Computed values

Cd4SiAs4 (#114), temperature: 300 / Boltzmann equation in the hybrid HSE06 / mean relative phonon linewidth at 300 K (BTE, HSE06) 13.39 %